DFT results

* Sr2CrNbO6 (C2/m): r2SCAN+U (remark: without LO-TO splitting) maximum zone-center phonon frequency (no LO-TO splitting) 830 cm-1
* FeMn2O5 (Cmcm, no. 63): r2SCAN+U (remark: has imaginary modes; without LO-TO splitting) maximum zone-center phonon frequency (no LO-TO splitting) 766 cm-1